Computed values

crystal	space group	system	method	remark	result	experiment
SrCrMnP2	I-4m2	-	r²SCAN	-	ΔE_hull 0.0 meV atom⁻¹; cohesive energy of the solid 3.96 eV per atom; density of states at the Fermi energy 0.24 per eV per atom; unenhanced Sommerfeld coefficient γ 2.85 mJ/(mol K²); ρ_calc 4.42 g/cm^3	-
VMo2C2	R-3m	-	PBEsol+DMFT	-	electronic specific heat coefficient 7.250 mJ/(mol K²)	-
Ti4CO	P2/m	on the lattice of Zr4CO	PBEsol+DMFT	-	electronic specific heat coefficient 18.114 mJ/(mol K²)	-
ZrCo3Si2	P6/mmm	-	r²SCAN	-	ΔE_hull 41 meV atom⁻¹; cohesive energy of the solid 5.45 eV per atom; density of states at the Fermi energy 0.45 per eV per atom; unenhanced Sommerfeld coefficient γ 6.36 mJ/(mol K²); ρ_calc 7.14 g/cm^3	-
Y4NiPd3	Pm	-	r²SCAN	-	ΔE_hull 11 meV atom⁻¹; cohesive energy of the solid 4.95 eV per atom; density of states at the Fermi energy 0.68 per eV per atom; unenhanced Sommerfeld coefficient γ 12.80 mJ/(mol K²); ρ_calc 7.01 g/cm^3	-
Zr2VAl3	R-3m	uniaxially strained by -1.2% along [0001]	PBEsol+DMFT	-	electronic specific heat coefficient 25.578 mJ/(mol K²)	-
(HfO2)0.775(Ga2O3)0.156(ZrO2)0.069 glass	-	-	r2SCAN+rVV10	a learned potential made the glass	vibrational entropy (300 K) 2.42 k_B per atom; phonon zero-point energy 68.2 meV atom⁻¹	-
Sr2RhZn	R3m	-	PBEsol+DMFT	-	electronic specific heat coefficient 7.748 mJ/(mol K²)	-
Ca5MgZn2	I4/mcm	-	r²SCAN	-	ΔE_hull 5 meV atom⁻¹; cohesive energy of the solid 2.03 eV per atom; density of states at the Fermi energy 0.88 per eV per atom; unenhanced Sommerfeld coefficient γ 16.64 mJ/(mol K²); ρ_calc 2.34 g/cm^3	-
MgIr2Ge	Fm-3m	-	r²SCAN	-	ΔE_hull 80 meV atom⁻¹; cohesive energy of the solid 5.31 eV per atom; density of states at the Fermi energy 0.26 per eV per atom; unenhanced Sommerfeld coefficient γ 2.44 mJ/(mol K²); ρ_calc 14.17 g/cm^3; formation energy per atom including spin-orbit coupling -0.321 eV per atom	-
Nb3Cu	P4/nmm	-	r²SCAN	-	ΔE_hull 33 meV atom⁻¹; cohesive energy of the solid 5.77 eV per atom; density of states at the Fermi energy 0.83 per eV per atom; unenhanced Sommerfeld coefficient γ 7.88 mJ/(mol K²); ρ_calc 8.58 g/cm^3	-
Er2Ni12As7	P-6	-	r²SCAN	-	ΔE_hull 0.0 meV atom⁻¹; density of states at the Fermi energy 0.52 per eV per atom; unenhanced Sommerfeld coefficient γ 25.6 mJ/(mol K²); ρ_calc 9.20 g/cm^3	-
IrNiP	P4/nmm	-	PBEsol+DMFT	-	electronic specific heat coefficient 0.651 mJ/(mol K²)	-
Ca2CoO4	Immm	-	r2SCAN+U	-	ΔE_hull 76 meV atom⁻¹; density of states at the Fermi energy 0.24 per eV per atom; unenhanced Sommerfeld coefficient γ 3.92 mJ/(mol K²); ρ_calc 4.24 g/cm^3	-
Cu5In	C2/m	-	r²SCAN	-	ΔE_hull 39 meV atom⁻¹; cohesive energy of the solid 3.63 eV per atom; density of states at the Fermi energy 0.29 per eV per atom; unenhanced Sommerfeld coefficient γ 4.02 mJ/(mol K²); ρ_calc 9.17 g/cm^3	-
Na2CuVO4	Pmn21	-	r2SCAN, harmonic, at constant volume	-	harmonic phonon specific heat Cph at 298 K using the r2SCAN functional 158.4 J/(mol K)	-
Pb2CuAuO4	P4/mmm	-	PBEsol+DMFT	doubtful: the run may have ended in a false, metastable or unconverged electronic or spin state	electronic specific heat coefficient 10.736 mJ/(mol K²)	-
non-crystalline Ni64Al20P16 (at.%)	-	-	r²SCAN	a learned potential made the glass	vibrational entropy (300 K) 3.32 k_B per atom; phonon zero-point energy 42.1 meV atom⁻¹	-
Cr2Ni6Pd	C2/m	-	r²SCAN	-	ΔE_hull 75 meV atom⁻¹; cohesive energy of the solid 4.29 eV per atom; density of states at the Fermi energy 1.09 per eV per atom; unenhanced Sommerfeld coefficient γ 23.13 mJ/(mol K²); ρ_calc 9.05 g/cm^3	-
ZnMnAl4Se8	C2	-	r²SCAN	-	isochoric heat capacity CV at T = 50 K 104 J/(mol K); isochoric heat capacity CV at T = 100 K 200 J/(mol K); isochoric heat capacity CV at T = 200 K 288 J/(mol K); isochoric heat capacity CV at T = 298 K 318 J/(mol K); isochoric heat capacity CV at T = 600 K 340 J/(mol K); isochoric heat capacity CV at T = 1000 K 346 J/(mol K)	-
Ca2Ir4Ga3Ge	P-4m2	-	r²SCAN	-	ΔE_hull 45 meV atom⁻¹; cohesive energy of the solid 5.16 eV per atom; density of states at the Fermi energy 0.39 per eV per atom; unenhanced Sommerfeld coefficient γ 9.3 mJ/(mol K²); ρ_calc 10.31 g/cm^3; formation energy per atom including spin-orbit coupling -0.630 eV per atom	-
Mn2Th3N6	I4/mmm	-	r²SCAN	-	ΔE_hull 0.0 meV atom⁻¹; cohesive energy of the solid 6.30 eV per atom; density of states at the Fermi energy 0.03 per eV per atom; unenhanced Sommerfeld coefficient γ 0.7 mJ/(mol K²); ρ_calc 10.21 g/cm^3; formation energy per atom including spin-orbit coupling -1.480 eV per atom	-
Nb5Ru6Zn	Cmmm	-	r²SCAN	-	ΔE_hull 34 meV atom⁻¹; cohesive energy of the solid 6.26 eV per atom; density of states at the Fermi energy 0.86 per eV per atom; unenhanced Sommerfeld coefficient γ 24.5 mJ/(mol K²); ρ_calc 10.26 g/cm^3	-
hcp Al	P63/mmc	-	r²SCAN	-	superconducting energy gap 0.12 meV; London magnetic penetration depth 19 nm; coherence length 1900 nm; γ (with electron-phonon mass enhancement) 1.3 mJ/(K² mol of formula units); N_↑(EF) + N_↓(EF) 0.39 per eV per atom; Drude plasma energy 12.7 eV	Al (Fm-3m): plasma energy 14.76 eV (Drude parameter); Al (fcc, Fm-3m): Sommerfeld coefficient 1.36 mJ/(mol K²)
L12 Cu3Al	-	-	PET-OMAD-S (machine-learned potential)	-	lowest optical-branch frequency at the BZ center (negative for an imaginary mode) 160.0 cm^-1; direction-averaged CLTE at 300 K 21.72 ppm/K; Gruneisen gamma at 300 K 2.754; CP(T = 300 K) 98.12 J/(mol K); standard entropy at 298.15 K 124.56 J/(mol K)	Cu3Al (phase not stated): heat capacity 97.24 J/(mol K) (290 to 373 K, mean over 17-100 C)
(SiO2)0.588(K2O)0.176(ZnO)0.235 glass	-	-	r2SCAN+rVV10	a learned potential made the glass; the cells have voids	vibrational entropy (300 K) 2.42 k_B per atom; phonon zero-point energy 82.8 meV atom⁻¹	-
Y3Fe2Al4	P-1	-	r²SCAN	-	ΔE_hull 35 meV atom⁻¹; cohesive energy of the solid 4.38 eV per atom; density of states at the Fermi energy 0.63 per eV per atom; unenhanced Sommerfeld coefficient γ 13.32 mJ/(mol K²); ρ_calc 4.68 g/cm^3	-
ErNiIn	P-62m	-	r²SCAN	-	ΔE_hull 6 meV atom⁻¹; density of states at the Fermi energy 0.83 per eV per atom; unenhanced Sommerfeld coefficient γ 5.88 mJ/(mol K²); ρ_calc 9.72 g/cm^3	-
Rb4RhAsCl12	P4/mmm	-	r2SCAN+rVV10	-	ΔE_hull 0.0 meV atom⁻¹; cohesive energy of the solid 3.09 eV per atom; density of states at the Fermi energy 0.27 per eV per atom; unenhanced Sommerfeld coefficient γ 11.7 mJ/(mol K²); ρ_calc 3.35 g/cm^3	-
K2PtCl4	P4/mmm	-	r²SCAN	-	standard entropy at 298.15 K 270.62 J/(mol K)	-
KGeH	P21/m	-	r2SCAN+rVV10	-	isochoric heat capacity CV at T = 50 K 22.8 J/(mol K); isochoric heat capacity CV at T = 100 K 39.0 J/(mol K); isochoric heat capacity CV at T = 200 K 49.5 J/(mol K); isochoric heat capacity CV at T = 298 K 55.5 J/(mol K); isochoric heat capacity CV at T = 600 K 64.8 J/(mol K); isochoric heat capacity CV at T = 1000 K 69.9 J/(mol K)	-
Pt2CoGa	P4/mmm	-	r²SCAN	-	ΔE_hull 28 meV atom⁻¹; cohesive energy of the solid 5.15 eV per atom; density of states at the Fermi energy 0.27 per eV per atom; unenhanced Sommerfeld coefficient γ 2.56 mJ/(mol K²); ρ_calc 15.35 g/cm^3; formation energy per atom including spin-orbit coupling -0.394 eV per atom	-